With r2SCAN, we obtain for a SrSnTeO6(2-1-12) slab (space group #149) (top layer O, then O and SrSnTeO2) a vertical relaxation of surface oxygen (negative towards the centre of the slab) of 0.20 angstrom.